DFT results

With DFT-r2SCAN, we obtain for orthorhombic NbPdPt (Pmmm, No. 47) an avg. Im ε_inter for λ from 800 to 2500 nm of 25.
With DFT-PBEsol, we obtain for orthorhombic InGa3AsBi3 (Amm2, No. 38) a volume per atom of 30.8 Å^3/atom.
With HSE06 + SOC, we obtain for electrons in (UO2)2(C2O4)(OH)2·2H2O (P-1) (remark: The electrons are so heavy that they may hop rather than move in bands, which the calculation assumes) a thermoelectric power (TEP) at 300 K with doping of 1e+18 per cubic centimetre of -822 uV/K, a thermoelectric power (TEP) at 300 K with doping of 1e+19 per cubic centimetre of -624 uV/K, a thermoelectric power (TEP) at 300 K with doping of 1e+20 per cubic centimetre of -425 uV/K and a thermoelectric power (TEP) at 300 K with doping of 1e+21 per cubic centimetre of -223 uV/K.
Calculations on negative charge carriers (e⁻) in rhombohedral Bi2S3 (bismuth sulphide) (R-3m, No. 166) with r²SCAN + SOC (remark: The undoped crystal's own electrons and holes change the coefficient by 10 μV/K or more up to 10¹⁸ per cm³ at 600 K and up to 10¹⁹ at 900 K, and the second set's often at heavier doping and lower temperature too. Those values hang on the gap, and on giving electrons and holes the same relaxation time. r2SCAN usually makes a gap too narrow. HSE06 gives these bands a gap of 0.61 eV) yield a maximum S²σ/τ at 300 K of 2.8 ×10¹⁰ W/(m K² s), a maximum S²σ/τ at 600 K of 8.3 ×10¹⁰ W/(m K² s) and a maximum S²σ/τ at 900 K of 13 ×10¹⁰ W/(m K² s).